DFT results

Task: estimate the r2SCAN result for M6C-type W₃Fe₃C.
Answer: E_hull 91 meV atom⁻¹, cohesion energy 6.46 eV atom⁻¹, DOS(EF) 0.70 per eV per atom, γ_band 11.55 mJ/(mol K²), density 13.92 g cm⁻³ and heat of formation with spin-orbit effects included 0.049 eV atom⁻¹

Q: What does r2SCAN give for monoclinic Cr₃RhP₄ (chromium rhodium phosphide) (Pm, No. 6)?
A: The E_hull is 46 meV atom⁻¹, the cohesion energy is 4.26 eV atom⁻¹, the DOS(EF) is 0.48 per eV per atom, the γ_band is 9.12 mJ/(mol K²) and the density is 5.79 g cm⁻³.

Q: What does r2SCAN give for orthorhombic Ca₄(CN₂)N₂ (Pnma, No. 62)?
A: The S_vib at 50 K is 9.0 J/(mol K), the S_vib at 100 K is 44.1 J/(mol K), the S_vib at 200 K is 124.2 J/(mol K), the S_vib at 298 K is 188.1 J/(mol K), the S_vib at 600 K is 321.3 J/(mol K) and the S_vib at 1000 K is 428.4 J/(mol K).

Q: What does r2SCAN give for orthorhombic Ba₂AlSn₂ intermetallic (Ibam, No. 72)?
A: The E_hull is 65 meV atom⁻¹, the cohesion energy is 3.46 eV atom⁻¹, the DOS(EF) is 0.51 per eV per atom, the γ_band is 6.05 mJ/(mol K²), the density is 4.78 g cm⁻³ and the heat of formation with spin-orbit effects included is -0.624 eV atom⁻¹.

Task: estimate the r2SCAN result for tetragonal Sc₄Ge₂Sb (I4̄2d, No. 122).
Answer: E_hull 49 meV atom⁻¹, cohesion energy 4.72 eV atom⁻¹, DOS(EF) 0.62 per eV per atom, γ_band 10.22 mJ/(mol K²), density 4.99 g cm⁻³ and heat of formation with spin-orbit effects included -0.943 eV atom⁻¹

Q: What does r2SCAN give for orthorhombic K₂Ag₂GeS₄ (Fddd, No. 70)?
A: The constant-volume heat capacity (Cv, 50 K) is 90.9 J/(mol K), the constant-volume heat capacity (Cv, 100 K) is 146.7 J/(mol K), the constant-volume heat capacity (Cv, 200 K) is 193.5 J/(mol K), the constant-volume heat capacity (Cv, 298 K) is 208.8 J/(mol K), the constant-volume heat capacity (Cv, 600 K) is 220.5 J/(mol K) and the constant-volume heat capacity (Cv, 1000 K) is 223.2 J/(mol K).

Task: estimate the r²SCAN+rVV10 result for orthorhombic Y₃As₂ (yttrium arsenide) (Pnma, No. 62).
Answer: E_hull 52 meV atom⁻¹, cohesion energy 5.24 eV atom⁻¹, DOS(EF) 0.44 per eV per atom, γ_band 5.20 mJ/(mol K²) and density 5.56 g cm⁻³

Task: estimate the PBEsol+DMFT result for tetragonal Ba₂Nb₅O₉ (barium niobium oxide) (P4/mmm, No. 123).
Answer: Sommerfeld parameter γ 9.25 mJ/(mol K²)

Q: What does PBEsol give for otavite (CdCO₃) (R3̄c, No. 167)?
A: The minimum optical phonon frequency ω_min at the Γ point (imaginary modes negative) is 91.45 cm-1, the average linear CTE at 300 K is 8.223 ppm/°C, the Grüneisen constant γ at 300 K is 1.007, the Cp at 300 K is 81.85 J/(mol K) and the standard entropy at 298.15 K is 98.15 J/(mol K).
In the lab, it shows a linear thermal expansion coefficient of -5.6 10⁻⁶/K (otavite, along a, 293 to 593 K), a heat capacity of 82.39 J/(mol K) (G0_2 (calcite type), 298.15 K) and a standard entropy of 25.2 cal/(mol K) (298 K).

Task: estimate the r²SCAN+rVV10 result for amorphous Ge₁₃Sb₂₅Te₂₅Se₃₇ (remark: a learned potential made the glass).
Answer: vibrational entropy at 300 K 5.48 k_B per atom and zero-point vibrational energy (ZPVE) 21.8 meV atom⁻¹

Task: estimate the PBEsol+DMFT result for cubic NiCuIn intermetallic (F4̄3m, No. 216) (on the lattice of NiAuIn).
Answer: Sommerfeld parameter γ 4.875 mJ/(mol K²)

Q: What does r2SCAN give for Au4Zn3 (I4/mmm)?
A: The E_hull is 40 meV atom⁻¹, the cohesion energy is 2.76 eV atom⁻¹, the DOS(EF) is 0.28 per eV per atom, the γ_band is 4.55 mJ/(mol K²), the density is 14.34 g cm⁻³ and the heat of formation with spin-orbit effects included is -0.172 eV atom⁻¹.

Task: estimate the r²SCAN+rVV10 result for trigonal SbTe (P3̄m1, No. 164).
Answer: constant-volume heat capacity (Cv, 50 K) 29.4 J/(mol K), constant-volume heat capacity (Cv, 100 K) 42.8 J/(mol K), constant-volume heat capacity (Cv, 200 K) 48.0 J/(mol K), constant-volume heat capacity (Cv, 298 K) 49.0 J/(mol K), constant-volume heat capacity (Cv, 600 K) 49.6 J/(mol K) and constant-volume heat capacity (Cv, 1000 K) 49.8 J/(mol K)

Q: What does PBEsol+DMFT give for tetragonal Mg₃RuAu₂ intermetallic (P4/mmm, No. 123)?
A: The Sommerfeld parameter γ is 7.284 mJ/(mol K²).

Task: estimate the r2SCAN result for tetragonal Mg₂AgAlTe₄ (magnesium silver aluminum telluride) (I4̄2m, No. 121).
Answer: minimum optical phonon frequency ω_min at the Γ point (imaginary modes negative) 40.84 cm-1, average linear CTE at 300 K 6.515 ppm/°C, Grüneisen constant γ at 300 K 0.676, Cp at 300 K 188.88 J/(mol K) and standard entropy at 298.15 K 319.92 J/(mol K)

Task: estimate the r²SCAN+rVV10 result for hexagonal RbAmTe₂ (rubidium americium telluride) (P6₃/mmc, No. 194).
Answer: E_hull 4 meV atom⁻¹, cohesion energy 3.54 eV atom⁻¹, DOS(EF) 0.75 per eV per atom, γ_band 7.04 mJ/(mol K²), density 6.28 g cm⁻³ and heat of formation with spin-orbit effects included -1.441 eV atom⁻¹